Computed values

| compound | symmetry | theory | orbital part of the moment on the most strongly magnetic element [μB] | Poisson's ratio (Hill) | polycrystalline longitudinal sound velocity [km s⁻¹] | isotropic aggregate V_S [km s⁻¹] | Debye temperature derived from elastic moduli [K] |
|---|---|---|---|---|---|---|---|
| tetragonal MnCoTiSi2 | I-4m2 | DFT-LDA | 0.028 | 0.355 | 6.952 | 3.299 | 475.4 |